{"compound": "Ni3CoScAs4", "space_group": "Pm, #6", "method": "r²SCAN+rVV10", "remark": "the magnetic order is undecided", "total magnetization per formula unit [μB]": 1.76}
{"compound": "NiCs2Se4", "space_group": "C2/m, #12", "method": "r²SCAN+rVV10", "total magnetic moment [μB per formula unit]": 0.00}
{"compound": "AlIr3Y3", "space_group": "Cmcm, #63", "method": "DFT-r2SCAN", "net magnetic moment [μB/formula unit]": 0.00}
{"compound": "Ti2C", "space_group": "P42/mnm, #136", "method": "DFT-r2SCAN", "total magnetization per formula unit [μB]": 0.00}
{"compound": "Ag2HgO2", "space_group": "P43212", "method": "DFT-PBE", "magnetic moment [μB/formula unit]": 0.00}
{"compound": "Pt3Fe3Nb2", "space_group": "Pmmm, #47", "method": "BLYP", "remark": "another spin order may be lower", "net magnetic moment [μB/formula unit]": 3.67}
{"compound": "CdZn2S3", "space_group": "Cc", "method": "DFT-HSE06", "net moment per formula unit [μB]": 0.00}
{"compound": "Co10Rh3Ir3", "space_group": "C2, #5", "method": "SOGGA", "remark": "another spin order may be lower", "total spin moment per formula unit [μB]": 18.49}
{"compound": "Cr2Na2SiS6", "space_group": "C2/m, #12", "method": "DFT-r2SCAN", "magnetic moment per formula unit [μB]": 0.00}
{"compound": "Tl2Pb2Te3", "space_group": "I213", "method": "r²SCAN+rVV10", "net moment per formula unit [μB]": 0.00}
{"compound": "Li2CdSnSe4", "space_group": "I-42m", "method": "r²SCAN+rVV10", "net moment [μB/formula unit]": 0.00}
{"compound": "BeV2C2", "space_group": "P63/mmc, #194", "method": "DFT-r2SCAN", "total spin moment per formula unit [μB]": 0.00}
{"compound": "Zr7MnPb8O24", "space_group": "Pm-3m, #221", "method": "r²SCANh", "net magnetic moment [μB per formula unit]": 0.00}
{"compound": "Ca4Ti3O10", "space_group": "P21/c", "method": "DFT-HSE06", "total spin moment [μB/formula unit]": 0.00}
{"compound": "CrZn7Cd16Mg8Se32", "space_group": "C2, #5", "method": "r²SCAN+rVV10", "remark": "the magnetic order is undecided", "magnetic moment per formula unit [μB]": 4.00}
{"compound": "GaAlBi2", "space_group": "R3m", "method": "HSE06+D3", "magnetic moment [μB per formula unit]": 0.00}
{"compound": "Ti2Fe3Al", "space_group": "Cmcm", "method": "DFT-r2SCAN", "total spin moment [μB/formula unit]": 3.70}
{"compound": "TiSi2-type Al2Ru", "method": "DFT-r2SCAN", "magnetic moment [μB/formula unit]": 0.00}
{"compound": "Heusler Co2MnSi", "space_group": "Fm-3m, #225", "method": "DFT (LDA)", "total magnetic moment [μB/formula unit]": 4.99}
{"compound": "SrGeSF", "space_group": "R-3m, #166", "method": "DFT-r2SCAN", "net magnetic moment [μB per formula unit]": 0.00}
{"compound": "DyRbTe2", "space_group": "R-3m, #166", "method": "DFT-HSE06", "remark": "4f moments left out", "total magnetic moment [μB per formula unit]": 0.00}
{"compound": "MnCo2Ga3", "space_group": "P4/mmm", "method": "DFT (LDA)", "remark": "other calculations of this phase find no net moment", "total magnetization per formula unit [μB]": 2.17}
{"compound": "HgMg26Se27", "space_group": "Fm-3m, #225", "method": "DFT-HSE06", "magnetic moment per formula unit [μB]": 0.00}
{"compound": "TaMoTiO6", "space_group": "P-31c, #163", "method": "DFT-HSE06", "remark": "other calculations of this phase find no net moment", "total spin moment [μB/formula unit]": 3.00}
{"compound": "AuK", "space_group": "Fm-3m, #225", "method": "DFT-PBE", "total magnetic moment [μB/formula unit]": 0.00}
{"compound": "hexagonal MoP", "method": "r²SCAN+rVV10", "magnetic moment per formula unit [μB]": 0.00}
{"compound": "HfCuSiAs", "space_group": "P4/nmm", "method": "DFT-r2SCAN", "net moment per formula unit [μB]": 0.00}
{"compound": "Zr2Ti2Co2Ga5", "space_group": "P2/m", "method": "DFT-r2SCAN", "magnetic moment [μB per formula unit]": 0.00}
{"compound": "RhBiTe", "space_group": "P21/c, #14", "method": "r²SCAN+rVV10", "magnetic moment [μB/formula unit]": 0.00}
{"compound": "ZrSi2-type HfSi2", "method": "DFT-r2SCAN", "net moment per formula unit [μB]": 0.00}
{"compound": "Cu2NiFe", "space_group": "P4mm, #99", "method": "DFT (LDA)", "magnetic moment [μB per formula unit]": 2.71}
{"compound": "PdCoFe2", "space_group": "P4/mmm, #123", "method": "DFT-r2SCAN", "remark": "another spin order may be lower", "total magnetic moment per formula unit [μB]": 8.13}